Calculated properties

* LiMn3CrO8 (R3m): DFT (r2SCAN) cell volume V (hexagonal axes) 400.1 Å³, number of formula units Z 3, volume per atom 10.26 Å³
* Au₅Pd₄ (I4/mmm): DFT (PBEsol) cell volume V 285.2 Å³, number of atoms in the cell 18
* CdHgS2 (P3m1): SevenNet-l3i5 (machine-learned potential) cell volume V 320.4 Å³, number of formula units Z 3, volume per atom 26.70 Å³
* AuNaClI (Pmm2): PBE+D3(BJ) cell volume V (4 atoms) 106.7 Å³